Computed values

We ran r2SCAN+U on In<sub>2</sub>MnZnO<sub>6</sub> (R3, #146) and found that its shortest Mn–O bond length is 1.90 Å, its shortest Zn–O bond length is 2.00 Å and its shortest In–O bond length is 2.11 Å.

When Al<sub>2</sub>ZnCu<sub>4</sub>V (P4/mmm, #123) is calculated with DFT (r2SCAN), the shortest Cu–Al bond length is 2.53 Å, the shortest Cu–Zn bond length is 2.53 Å and the shortest V–Cu bond length is 2.60 Å.

We ran DFT (r2SCAN) on KRaY(BO3)2 (R3m) and found that its shortest B–O bond length is 1.38 Å, its shortest Y–O bond length is 2.25 Å, its shortest K–O bond length is 2.80 Å and its shortest Ra–O bond length is 2.89 Å.

When LaYCo2Si4 (Amm2) is calculated with DFT (r2SCAN), the shortest Co–Si bond length is 2.20 Å, the shortest Y–Si bond length is 3.02 Å and the shortest La–Si bond length is 3.09 Å.

When Th2S3-type Ti2O3 (Pnma) is calculated with r2SCAN+U, the shortest Ti–O bond length is 2.02 Å.

We ran DFT (r2SCAN) on CoHf<sub>2</sub>Sc (Pnma, #62) and found that its shortest Hf–Co bond length is 2.50 Å and its shortest Sc–Co bond length is 2.52 Å.

When Fe<sub>2</sub>SrOS<sub>2</sub> (Pmmn, #59) is calculated with DFT (r2SCAN), the shortest Fe–O bond length is 1.87 Å, the shortest Fe–S bond length is 2.30 Å and the shortest Sr–O bond length is 2.49 Å.

We ran r2SCAN+rVV10 on Sr2SnSeS3 (Ama2) and found that its shortest Sn–S bond length is 2.40 Å, its shortest Sn–Se bond length is 2.56 Å, its shortest Sr–Se bond length is 2.99 Å and its shortest Sr–S bond length is 3.02 Å.

We ran DFT (r2SCAN) on Mo<sub>8</sub>V<sub>2</sub>Ta (C2/m, #12) and found that its shortest V–Mo bond length is 2.66 Å, its minimum Mo–Mo interatomic distance is 2.67 Å and its shortest Ta–Mo bond length is 2.73 Å.

We ran DFT (r2SCAN) on Sc3AuC (P-6) and found that its minimum C–C interatomic distance is 1.59 Å, its shortest Sc–C bond length is 2.26 Å and its shortest Sc–Au bond length is 2.70 Å.

We ran r2SCAN+rVV10 on Zn<sub>2</sub>PbCs<sub>2</sub>Te<sub>4</sub> (C2/m, #12) and found that its shortest Zn–Te bond length is 2.59 Å, its shortest Pb–Te bond length is 3.23 Å and its shortest Cs–Te bond length is 3.80 Å.

When Pd<sub>15</sub>Mn<sub>4</sub>Mg (P4/mmm, #123) is calculated with DFT (r2SCAN), the shortest Mn–Pd bond length is 2.75 Å, the shortest Mg–Pd bond length is 2.76 Å and the minimum Pd–Pd interatomic distance is 2.76 Å.

We ran DFT (r2SCAN) on InRuLa (Pnma, #62) and found that its shortest Ru–In bond length is 2.82 Å and its shortest La–Ru bond length is 2.96 Å.

We ran DFT (r2SCAN) on GaMn<sub>3</sub>Ti<sub>4</sub> (P4/mmm, #123) and found that its shortest Ti–Mn bond length is 2.54 Å and its shortest Ti–Ga bond length is 2.72 Å.

When Li3PmBi2S6 (C2/m) is calculated with DFT (r2SCAN), the shortest Li–S bond length is 2.64 Å, the shortest Bi–S bond length is 2.80 Å and the shortest Pm–S bond length is 2.82 Å.

When BaYCuFeO5 (P4mm) is calculated with r2SCAN+U, the shortest Fe–O bond length is 1.85 Å, the shortest Cu–O bond length is 1.94 Å, the shortest Y–O bond length is 2.37 Å and the shortest Ba–O bond length is 2.76 Å.